Simulation summary

Bi2 Br2 Cu1 La1 O4 [No. 66] | HSE06 hybrid DFT | conventional cell volume (40 atoms): 783.6 Å³
Br8 K6 Tl1 [No. 162] | r2SCAN+rVV10 | volume of the conventional unit cell: 525.1 Å³ | number of atoms in the cell: 15
Pt1 Sr4 [No. 10] | DFT (PBEsol) | unit cell volume (Z = 1): 218.1 Å³
CsCl-type CsAu | r2SCAN meta-GGA | cell volume V (2 atoms): 78.38 Å³
Be2 Cu4 La1 [No. 139] | r2SCAN meta-GGA | unit cell volume: 194.5 Å³ | number of formula units Z: 2 | volume per atom: 13.89 Å³
B6 Ti1 V2 [No. 166] | DFT (PBE) | cell volume (hexagonal axes, Z = 3): 217.9 Å³
Au1 Cu2 F8 [No. 2] | r2SCAN+rVV10 | volume of the conventional unit cell (Z = 1): 140.9 Å³ | volume per atom: 12.81 Å³
cotunnite-type MnF2 [Pnma] | r2SCAN+U | volume of the unit cell: 129.2 Å³ | number of atoms in the cell: 12
H6 K2 Mg1 Zn1 [No. 225] | PET-OMat-S (machine-learned potential) | volume of the conventional unit cell: 489.8 Å³ | number of formula units Z: 4
Na1 Nd1 O8 W2 [No. 82] | r2SCAN meta-GGA | cell volume V: 321.4 Å³ | number of atoms in the cell: 24
Ag3 Sr2 [No. 71] | AM05 | conventional cell volume: 267.3 Å³ | number of atoms in the cell: 10
Ba3DyPu2O9 [P-3m1] | r2SCAN meta-GGA | volume of the unit cell (Z = 1): 249.3 Å³
Ag2 Au2 Cu1 [No. 107] | vdW-DF3-opt1 | cell volume (10 atoms): 159.3 Å³
Ga4 N3 P1 [No. 187] | PET-OMat-S+D3(BJ) (machine-learned potential) | unit cell volume (Z = 1): 142.5 Å³
Cu1 Ga1 Mg1 [No. 63] | r2SCAN meta-GGA | cell volume V: 368.2 Å³ | number of atoms in the cell: 24
Ge6 In9 Ti5 [No. 4] | r2SCAN meta-GGA | unit cell volume (Z = 2): 869.2 Å³
Co3 Tc1 [No. 221] | MACE-MPA-0 (machine-learned potential) | cell volume: 46.22 Å³ | number of atoms in the cell: 4
Ge1 Si1 Ta2 V2 [No. 99] | LAK | cell volume V: 91.80 Å³ | number of atoms in the cell: 6
Ba1 Cu1 Fe1 O3 [No. 13] | r2SCAN+U | unit cell volume: 361.4 Å³ | number of atoms in the cell: 24 | volume per atom: 15.06 Å³
Ba3 Ca1 Cd8 Sr4 [No. 160] | r2SCAN meta-GGA | volume of the unit cell (hexagonal axes): 1950 Å³ | number of atoms in the cell: 48
O3 W1 [No. 167] | r2SCAN meta-GGA | unit-cell volume (hexagonal axes, Z = 6): 313.4 Å³
MnFeTeO6 [P42nm] | r2SCAN+U | unit cell volume: 196.0 Å³ | number of atoms in the cell: 18 | volume per atom: 10.89 Å³
Ba2 N1 Sb1 Sr1 [No. 123] | DFT-LDA | cell volume V (Z = 1): 148.8 Å³
Ge2 Si1 [No. 140] | HSE06 hybrid DFT | unit cell volume (Z = 4): 212.2 Å³ | volume per atom: 17.68 Å³